{"formula": "Sc3Se3S", "sg": "I4132, cubic", "xc": "r²SCAN", "interband ε2 (3 eV)": 7.2, "interband ε2 (5 eV)": 8.0}
{"formula": "MgSn2O5", "sg": "Cmcm, orthorhombic", "xc": "HSE06", "calculated least direct gap [eV]": 3.76}
{"formula": "MgZr2Au3", "sg": "P4/mmm, tetragonal", "xc": "r²SCAN", "magnetic moment [μB/atom]": 0.00}
{"formula": "Ti3W2B4C4(0001) slab", "sg": "R-3m, rhombohedral", "xc": "PBEsol", "work function [eV]": 6.27}
{"formula": "MgBAsO5", "sg": "P3121, trigonal", "xc": "MACE-MPA-0 (machine-learned potential)", "lowest optical phonon at the zone centre (negative if imaginary) [cm⁻¹]": -124.2}
{"formula": "MnFeGe2", "sg": "P4/mmm, tetragonal", "case": "biaxially strained by -2.25% in the (100) plane, cell otherwise fixed", "xc": "r²SCAN", "remark": "doubtful: this method may have relaxed the cell to another structure than the given one", "density of states within about 0.2 eV of the Fermi level [states/eV per atom]": 0.620, "mean Fermi velocity [10⁵ m/s]": 3.775, "spin polarisation near the Fermi level [%]": -20.42, "largest spin moment on one atom [μB]": 3.257, "mean in-plane stress, positive in tension [GPa]": -6.197}
{"formula": "Na2LiTiF6", "sg": "P21/c, monoclinic", "xc": "HSE06", "sizes of the largest moments within atomic spheres (Ti) [μB]": 0.71}
{"formula": "Rb2CoF6", "sg": "Fm-3m, cubic", "xc": "r2SCAN+U", "energy above hull [meV/atom]": 0.0, "density [g/cm³]": 3.82}
{"formula": "Cs2HfCl4Br2", "sg": "I4/mmm, tetragonal", "xc": "TM", "remark": "doubtful", "hole mass (harmonic mean over directions) [m_e]": 1.384}
{"formula": "SrDy2Al2O7", "sg": "I4/mmm", "case": "(001) surface", "xc": "r²SCAN", "remark": "4f levels left out", "surface semilocal electron affinity [eV]": 0.59, "surface semilocal ionisation energy [eV]": 5.13}
{"formula": "Th6MnTl2", "sg": "P-62m", "xc": "r²SCAN", "bulk modulus [GPa]": 60}
{"formula": "Rb5CuO2Te", "sg": "P4/mmm", "case": "at 300 K", "xc": "r2SCAN+rVV10", "frequency below which heat is carried in 100 nm grains (50%) [cm-1]": 37, "frequency below which heat is carried in 100 nm grains (90%) [cm-1]": 103}
{"formula": "K3Ce2ZrSe6", "sg": "C2/m, monoclinic", "xc": "r2SCAN+rVV10", "mean Bader basin volume (K) [Å³]": 21.4, "mean Bader basin volume (Ce) [Å³]": 21.4, "mean Bader basin volume (Zr) [Å³]": 15.6, "mean Bader basin volume (Se) [Å³]": 38.2}
{"formula": "CaMgAu", "sg": "I4/mmm, tetragonal", "xc": "r²SCAN", "colour CIELAB (L*)": 91, "colour CIELAB (a*)": -3, "colour CIELAB (b*)": 5, "colour CIELAB (C*)": 6}
{"formula": "SrEuNiO2Br2", "sg": "I4mm, tetragonal", "xc": "HSE06", "calculated band gap [eV]": 1.55}
{"formula": "C12H12F4I2N2", "sg": "P-1", "xc": "r2SCAN+rVV10", "electrons per atom (filled shells, I 5p)": 4.8, "band centre from the valence band top (filled shells, I 5p) [eV]": -2.09, "electrons per atom (filled shells, F 2p)": 5.2, "band centre from the valence band top (filled shells, F 2p) [eV]": -6.86}